Simulation summary

Task: estimate the r2SCAN result for intermetallic MgFe2Pt9 (space group P4/mmm).
Answer: unit cell volume 177.8 Å³ and number of atoms in the cell 12

Q: What does r2SCAN give for rhodium boride (RhB) (space group I4/mmm)?
A: The unit cell volume (Z = 4) is 95.00 Å³.